DFT results

| Formula | Space group | System | Theory | Remark | Result |
|---|---|---|---|---|---|
| Al2SbAs | I-42d | Ni on Al's site | HSE06 | - | transition level above valence band (0/-1) 0.34 eV; transition level below conduction band (0/-1) 1.49 eV; transition level above valence band (-1/-2) 1.64 eV; transition level below conduction band (-1/-2) 0.19 eV |
| InSe<sub>3</sub> | P1 | Se monovacancy (VSe), Wyckoff position 1a (0.98, 0.73, 0.35) | r2SCAN+rVV10 with HSE06 band edges | further charges may be stable | transition level above valence band (+2/+1) 0.09 eV; transition level below conduction band (+2/+1) 1.31 eV; transition level above valence band (+1/0) 0.27 eV; transition level below conduction band (+1/0) 1.14 eV |
| hafnon (HfSiO<sub>4</sub>) | - | H interstitial adjacent to a Si-on-Hf antisite (H<sub>i</sub>–Si<sub>Hf</sub>) | r²SCAN | - | transition level above valence band (+2/+1) -0.23 eV; transition level above valence band (+1/-1) 3.10 eV |
| ZrTiS<sub>4</sub> | C2/m | S monovacancy (VS), Wyckoff 4i, at 0.12 0 0.77 in direct coordinates | HSE06 | further charges may be stable | transition level above valence band (+2/+1) 0.80 eV; transition level below conduction band (+2/+1) 0.32 eV |
| a-Sn<sub>0.3333</sub>O<sub>0.6667</sub> | - | Nb substituting for Sn (NbSn), mean across sites | HSE06 | this method failed its lab check; a learned potential made the glass; only 1 of 6 sites gave a value | transition level above valence band (+1/0) 2.92 eV; transition level below conduction band (+1/0) -0.55 eV; transition level above valence band (0/-1) 2.67 eV; transition level below conduction band (0/-1) -0.30 eV; transition level above valence band (+1/-1) 2.80 eV; transition level below conduction band (+1/-1) -0.42 eV |
| β-HgS | F-43m | S-on-Hg antisite (SHg) | r2SCAN+rVV10 with HSE06 band edges | further charges may be stable | transition level above valence band (+2/+1) 0.14 eV; transition level below conduction band (+2/+1) 0.26 eV; transition level above valence band (+1/0) 0.29 eV; transition level below conduction band (+1/0) 0.10 eV |
| BaGeF6 | R-3m | F vacancy | HSE06 | - | transition level above valence band (+1/0) 5.50 eV; transition level below conduction band (+1/0) 3.06 eV; transition level above valence band (0/-1) 5.67 eV; transition level below conduction band (0/-1) 2.90 eV |
| orthorhombic BaZnTe₂O₇ | Ama2 | N replacing O (N_{O}), Wyckoff 4b, (x, y, z) = (0.25, 0.48, 0.97) | HSE06 | - | transition level above valence band (+2/+1) 0.68 eV; transition level below conduction band (+2/+1) 2.89 eV; transition level above valence band (+1/0) 1.59 eV; transition level below conduction band (+1/0) 1.98 eV; transition level above valence band (0/-1) 1.74 eV; transition level below conduction band (0/-1) 1.84 eV |
| Cd<sub>2</sub>AsCl<sub>2</sub> | P2<sub>1</sub>/c | H interstitial (H<sub>i</sub>) | DD-RSH-CAM | - | transition level above valence band (+1/-1) 1.23 eV; transition level below conduction band (+1/-1) 1.19 eV |
| BiInTeS<sub>2</sub> | P2<sub>1</sub>/m | In monovacancy (VIn) | r2SCAN+rVV10 with HSE06 band edges | further charges may be stable | transition level above valence band (+3/+1) 0.38 eV; transition level below conduction band (+3/+1) 1.24 eV; transition level above valence band (+1/-1) 0.64 eV; transition level below conduction band (+1/-1) 0.97 eV; transition level above valence band (-1/-3) 1.11 eV; transition level below conduction band (-1/-3) 0.50 eV |
| Mg<sub>3</sub>HgTe<sub>4</sub> | P-43m | Li substituting for Mg (LiMg) | r2SCAN+rVV10 with HSE06 band edges | - | transition level above valence band (+1/0) 0.30 eV; transition level below conduction band (+1/0) 1.68 eV; transition level above valence band (0/-1) 0.37 eV; transition level below conduction band (0/-1) 1.61 eV |
| cristobalite-type BAsO<sub>4</sub> | - | B-on-As antisite (BAs) | r2SCAN with HSE06 band edges | further charges may be stable | transition level above valence band (0/-1) 2.64 eV; transition level below conduction band (0/-1) 4.22 eV; transition level above valence band (-1/-2) 3.74 eV; transition level below conduction band (-1/-2) 3.12 eV |
| rock salt MgO | - | S substituting for O (SO) | HSE06 | further charges may be stable | transition level above valence band (+4/+1) 0.46 eV; transition level below conduction band (+4/+1) 6.08 eV; transition level above valence band (+1/0) 0.65 eV; transition level below conduction band (+1/0) 5.89 eV |
| cubic ZnS | - | H interstitial adjacent to a H interstitial (H<sub>i</sub>–H<sub>i</sub>) | r²SCAN | - | transition level above valence band (+2/0) 0.20 eV |
| a-Al<sub>0.5</sub>N<sub>0.5</sub> | - | Yb substituting for Al (YbAl), mean across sites | r²SCAN | the same calculation in HSE06 failed its lab check in oxides; a learned potential made the glass | transition level above valence band (+1/0) -0.06 eV; transition level above valence band (0/-1) 1.86 eV |
| HfO2 | Pca21 | Zr on Hf's site next to a vacancy of Hf | HSE06 | Zr_Hf–v_Hf(-4) may not be converged; Zr_Hf–v_Hf can rearrange into a lower defect | transition level above valence band (-2/-4) 2.00 eV; transition level below conduction band (-2/-4) 4.08 eV |
| Hf3O3N2 | Cm | C on N's site, site 2a at 0.62 0 0.69 | r2SCAN with HSE06 band edges | further charges may be stable | transition level above valence band (+3/-1) 1.47 eV; transition level below conduction band (+3/-1) 2.96 eV |
| Sr<sub>2</sub>InNbO<sub>6</sub> | P2<sub>1</sub>/c | Sn substituting for In (SnIn) | HSE06 | further charges may be stable | transition level above valence band (+1/-1) 4.56 eV; transition level below conduction band (+1/-1) 0.71 eV |
| SrCa3Ge2 | Pmc21 | La on Sr's site | r2SCAN with HSE06 band edges | - | transition level above valence band (+1/0) 0.81 eV; transition level below conduction band (+1/0) 0.01 eV |
| GaAl<sub>3</sub>O<sub>6</sub> | R-3 | Co substituting for Ga (CoGa) | r2SCAN with HSE06 band edges | - | transition level above valence band (0/-1) 3.74 eV; transition level below conduction band (0/-1) 3.15 eV; transition level above valence band (-1/-2) 6.51 eV; transition level below conduction band (-1/-2) 0.37 eV |
| Ca4AsPO | I4mm | C on As's site | r2SCAN with HSE06 band edges | - | transition level above valence band (+1/0) 0.37 eV; transition level below conduction band (+1/0) 1.66 eV; transition level above valence band (0/-1) 0.92 eV; transition level below conduction band (0/-1) 1.11 eV |
| AgTaO<sub>3</sub> | R-3c | vanadium substituting for Ta | DD-RSH-CAM | further charges may be stable | transition level above valence band (+3/+2) 0.66 eV; transition level below conduction band (+3/+2) 3.58 eV; transition level above valence band (-1/-2) 2.11 eV; transition level below conduction band (-1/-2) 2.13 eV |
| C<sub>10</sub>H<sub>12</sub>CdN<sub>4</sub>O<sub>4</sub> | P-1 | H monovacancy (VH), Wyckoff 2i, at 0.32 0.55 0.2 in direct coordinates | HSE06 | - | transition level above valence band (+1/0) 2.73 eV; transition level below conduction band (+1/0) 2.20 eV; transition level above valence band (0/-1) 2.82 eV; transition level below conduction band (0/-1) 2.11 eV |
| Cd<sub>2</sub>Si<sub>2</sub>AsP<sub>3</sub> | C2 | In substituting for Cd (InCd) | r2SCAN with HSE06 band edges | - | transition level above valence band (+1/0) 1.88 eV; transition level below conduction band (+1/0) 0.03 eV |